We ran DFT-r2SCAN on Ba2CdGe3 (space group Fmmm) and found that its unit cell volume (48 atoms) is 1399 Å³.
We ran DFT-r2SCAN on B6 Bi4 O15 (space group C2/c, #15) and found that its unit cell volume is 1031 Å³ and its number of atoms in the cell is 100.
We ran DFT-HSE06 on Ba1 H1 In1 Sn1 (space group P3m1, #156) and found that its unit cell volume is 106.8 Å³ and its number of formula units Z is 1.
We ran PET-OMat-S (machine-learned potential) on SrPtAs (space group P63/mmc) and found that its unit cell volume (Z = 2) is 145.2 Å³.